Computed values

* Mn1 Ru1 Se2 (space group P-4m2, tetragonal), absolute temperature 300 K: r²SCAN+rVV10 median speed (heat carriers along the best direction) 1.8 km/s, median lifetime (heat carriers along the best direction) 21 ps
* SiSeS (space group Ima2), at 300 K: r²SCAN+rVV10 median speed (heat carriers along the worst direction) 1.2 km/s, median lifetime (heat carriers along the worst direction) 7.3 ps